Calculations on BaPdZn [P63/mmc] with r²SCAN yield a magnetic moment per formula unit of 0.00 μB.
Calculations on PdMgAs [I4/mmm] with GGA-PBEsol yield a net moment of 0.00 μB/formula unit.
With r²SCAN, we obtain for V2SrKO5F [P4/mmm] a total magnetic moment per formula unit of 0.00 μB.
With GGA-PBE, we obtain for Al3CoAg [R3m] (remark: another spin order may be lower) a net moment per formula unit of 0.99 μB.
With optB88-vdW, we obtain for Pd9FeTi2 [P4/mmm] (remark: other calculations of this phase find no net moment) a magnetic moment of 4.32 μB per formula unit.
With r²SCAN+rVV10, we obtain for C12H8CuN8NiO4 [C2/c] a net magnetic moment of 3.00 μB/formula unit.
Calculations on Co4Mn2V6C [Fd-3m] with GGA-PBE (remark: another spin order may be lower) yield a magnetic moment of 2.52 μB/formula unit.
With HSE, we obtain for Ta2Ti2CrAlO12 [Cmmm] a magnetic moment per formula unit of 0.00 μB.
With PBE+U, we obtain for Zn2FeAgF7 [Imma] a total spin moment of 0.00 μB/formula unit.
Calculations on Ni4PdCo [F-43m] with r²SCAN (remark: doubtful; another spin order may be lower) yield a magnetic moment per formula unit of 5.02 μB.
Calculations on pyrophanite (TiMnO3) [R-3] with mBEEF yield a total magnetic moment of 0.00 μB/formula unit.
With r²SCANh, we obtain for Al2Li2SiS6 [C2] a magnetic moment of 0.00 μB per formula unit.
With PBE0, we obtain for LaNbO4 [I41/a] a total spin moment of 0.00 μB per formula unit.
Calculations on Zr4VCr2N7 [C2/m] with r²SCAN (remark: another spin order may be lower) yield a magnetic moment of 7.83 μB per formula unit.
Calculations on InSnNb2S4 [P3m1] with r²SCAN yield a total magnetic moment per formula unit of 0.00 μB.
Calculations on Nb2HfC [Cmmm] with r²SCAN yield a magnetic moment of 0.00 μB/formula unit.